DFT results

compound, space group, system, theory, remark, result
Cs3SbS4·H2O, "P2_1/c, #14", -, r2SCAN+rVV10, -, energy above the ground-state hull 0.0 meV/atom; cohesive energy per atom 3.39 eV per atom; ρ_calc 3.60 g/cm^3; ΔE_f with SOC -1.119 eV per atom
B-niobia, "C2/c, #15", H(i), r2SCAN with HSE06 band edges, further charges may be stable, transition level ε(1+/0) measured from the VBM 3.62 eV; donor ionization energy (1+/0) 0.45 eV